First-principles data

crystal, symmetry, case, theory, result, experiment
rubidium manganese telluride Rb₂Mn₅Te₆, F222, -, GGA-PBE, theoretical density 4.50 g/cm³; signed distance to the hull of all other phases (positive above) -21 meV/atom; cohesive energy E_c 3.20 eV per atom, -
zirconium bromide ZrBr₃, P6₃/mcm, -, r²SCAN+D4, theoretical density 4.34 g/cm³; signed distance to the hull of all other phases (positive above) 5 meV/atom, density = 4.52 g/cm³ (hexagonal)
AsOBr, C2, -, r²SCAN+rVV10, theoretical density 4.02 g/cm³; signed distance to the hull of all other phases (positive above) 1 meV/atom; cohesive energy E_c 3.40 eV per atom, -
Rh3H8, Pm-3m, -, r2SCAN meta-GGA, theoretical density 7.11 g/cm³; signed distance to the hull of all other phases (positive above) -23 meV/atom; cohesive energy E_c 3.21 eV per atom; density of states at the Fermi energy 0.29 per eV per atom, -
thallium cadmium tin telluride Tl₂CdSnTe₄, I4̄2m, -, GGA-PBEsol, theoretical density 7.64 g/cm³; density of states at the Fermi energy 0.02 per eV per atom, -
manganese chromium iodide MnCrI₅, C2/m, -, r²SCAN+U, theoretical density 4.76 g/cm³; signed distance to the hull of all other phases (positive above) 23 meV/atom, -
yttrium carbide YC₂, P6/mmm, -, GGA-PBEsol, theoretical density 6.476 g/cm³; mean NN distance 1.986 angstrom; length of lattice vector a 2.922 angstrom; cell length c 3.917 angstrom; C-site bond length averaged over the 3 nearest neighbours 1.687 angstrom, "YC2 (tetragonal, I4/mmm): density = 4.53 g/cm³ (theoretical)"
sodium copper fluoride Na₂CuF₄, P2₁/c, -, r2SCAN meta-GGA, theoretical density 3.67 g/cm³; signed distance to the hull of all other phases (positive above) -17 meV/atom; cohesive energy E_c 3.88 eV per atom, -
intermetallic YNpIr₃In, P3̄m1, -, r2SCAN meta-GGA, theoretical density 14.72 g/cm³; cohesive energy E_c 6.07 eV per atom; density of states at the Fermi energy 0.542 per eV per atom, -
thorium germanide Th₂Ge, I4/mcm, -, GGA-PBE, theoretical density 10.66 g/cm³; signed distance to the hull of all other phases (positive above) -4 meV/atom; cohesive energy E_c 6.02 eV per atom; density of states at the Fermi energy 0.69 per eV per atom, -
rhodium cobalt germanide Rh₂CoGe, I4/mmm, -, GGA-PBEsol, theoretical density 10.91 g/cm³; density of states at the Fermi energy 1.03 per eV per atom, -
Ni3PbGeS2, R-3m, -, r2SCAN meta-GGA, theoretical density 7.47 g/cm³; cohesive energy E_c 4.09 eV per atom; density of states at the Fermi energy 0.50 per eV per atom, -
lithium platinum mercury germanide Li₄PtHgGe₂, R3m, -, r2SCAN meta-GGA, theoretical density 7.91 g/cm³; signed distance to the hull of all other phases (positive above) 10 meV/atom; cohesive energy E_c 3.02 eV per atom; density of states at the Fermi energy 0.27 per eV per atom, -
thorium vanadium nitride ThVN₃, Pmc2₁, -, r2SCAN meta-GGA, theoretical density 9.02 g/cm³; cohesive energy E_c 6.47 eV per atom, -
gadolinium manganese osmium hydride GdMnOsH₆, F4̄3m, -, r2SCAN meta-GGA, theoretical density 8.15 g/cm³; signed distance to the hull of all other phases (positive above) 41 meV/atom; cohesive energy E_c 3.61 eV per atom; density of states at the Fermi energy 0.24 per eV per atom, -
LaPS, Pnma, -, r2SCAN meta-GGA, theoretical density 4.78 g/cm³; signed distance to the hull of all other phases (positive above) -66 meV/atom; cohesive energy E_c 5.33 eV per atom, -
zirconium palladium gallium antimonide Zr₂Pd₂GaSb, R3m, -, r2SCAN meta-GGA, theoretical density 7.94 g/cm³; signed distance to the hull of all other phases (positive above) -45 meV/atom; cohesive energy E_c 5.02 eV per atom, -
sodium magnesium phosphide NaMgP, P4/nmm, -, r²SCAN+rVV10, theoretical density 2.06 g/cm³; signed distance to the hull of all other phases (positive above) -102 meV/atom; cohesive energy E_c 2.92 eV per atom, -
yttrium scandium sulfide YScS₃, Cmcm, -, GGA-PBEsol, theoretical density 3.83 g/cm³, "YScS3 (orthorhombic, Pna21): density = 3.63 g/cm³ (single crystal, X-ray density)"
sodium lanthanum tin sulfide NaLa₃SnS₃, Pm3̄m, -, r²SCAN+rVV10, theoretical density 4.80 g/cm³; signed distance to the hull of all other phases (positive above) 113 meV/atom; cohesive energy E_c 5.14 eV per atom; density of states at the Fermi energy 0.05 per eV per atom, -
SrTaN2, P4/nmm, -, r2SCAN meta-GGA, theoretical density 7.77 g/cm³; signed distance to the hull of all other phases (positive above) 179 meV/atom; cohesive energy E_c 6.01 eV per atom; density of states at the Fermi energy 0.56 per eV per atom, -
LaHBr2, P63/mmc, -, r²SCAN+rVV10, theoretical density 4.90 g/cm³; signed distance to the hull of all other phases (positive above) -43 meV/atom, -
strontium magnesium indium phosphide SrMgIn₄P₄, R3̄m, -, GGA-PBE, theoretical density 4.58 g/cm³; signed distance to the hull of all other phases (positive above) 57 meV/atom; cohesive energy E_c 3.07 eV per atom; density of states at the Fermi energy 0.05 per eV per atom, -
thallium calcium oxide Tl₂Ca₂O₅, Cmcm, nonmagnetic calculation, r2SCAN meta-GGA, theoretical density 7.50 g/cm³; cohesive energy E_c 4.37 eV per atom, -